DFT results

With mBEEF, we obtain for tetragonal ZrTi2CuN (P4/mmm, No. 123) a unit cell volume of 72.53 Å³, a number of atoms in the cell of 5 and a volume per atom of 14.51 Å³.
Calculations on cubic K2LiAlH6 (Fm-3m, No. 225) with HSE06 hybrid DFT yield a unit-cell volume (Z = 4) of 472.1 Å³.